Q: What does PBEsol give for BaSrMgS2I2 in Cmmm?
A: The energy relative to the I4mm order is -0.366 meV/atom.